{"compound": "B1 yttrium nitride", "method": "HSE", "computed band gap [eV]": 1.13, "measured": "band gap = 1.5 eV"}